First-principles data

When RbLiZrF₆ (P312) is calculated with DFT-PBEsol, the volume of the unit cell (Z = 1) is 154.8 Å³.
We ran PET-OMat-S (machine-learned potential) on PbPSe3 (P21/c) and found that its volume of the unit cell (20 atoms) is 550.4 Å³.
We ran DFT-r2SCAN on Mn₂CrSbO₆ (R3) and found that its volume of the unit cell (hexagonal axes, 30 atoms) is 338.1 Å³ and its volume per atom is 11.27 Å³.
We ran r²SCAN+rVV10 on Ti₂Ni₂GeSi (Pmc2₁) and found that its volume of the unit cell is 158.8 Å³, its number of atoms in the cell is 12 and its volume per atom is 13.23 Å³.